First-principles data

With r2SCAN with HSE06 band edges, we obtain for Bi on the Cd site (Bi_Cd) in Cd2BiAg3O6 (C2/m) (Δμ from equilibrium with the host's decomposition products) (remark: further charges may be stable; Its formation energy is below zero at every Fermi level, so either the crystal takes up this defect in bulk, or a competing phase that would limit it isn't listed) a formation energy at the VBM for charge state +1 of -0.87 eV.
Calculations on Te on Zn's site in CdZn2Te3 (Cc) (site 4a at 0.0 0.42 0.0, in the growth that favours it most) with r2SCAN+rVV10 with HSE06 band edges yield a formation energy at the VBM for charge state +2 of 1.16 eV, a formation energy at the VBM for charge state +1 of 1.33 eV, a formation energy at the VBM for charge state 0 of 1.92 eV, a formation energy at the VBM for charge state -1 of 3.24 eV and a formation energy at the VBM for charge state -2 of 4.81 eV.
With r2SCAN+rVV10 with HSE06 band edges, we obtain for In incorporated on the Zn sublattice (In_Zn) in ZnTe (F-43m) (at the defect's most favorable μ limit) (remark: further charges may be stable) a formation energy at the VBM for charge state +1 of -0.60 eV and a formation energy at the VBM for charge state -1 of 3.13 eV.
With r2SCAN with HSE06 band edges, we obtain for N incorporated on the O sublattice (N_O) in ZnBaTe2O7 (Ama2) (4b (0.25 0.48 0.97), allowed μi giving the lowest defect E_form) a formation energy at the VBM for charge state +2 of 1.50 eV, a formation energy at the VBM for charge state +1 of 2.29 eV, a formation energy at the VBM for charge state 0 of 3.76 eV and a formation energy at the VBM for charge state -1 of 5.62 eV.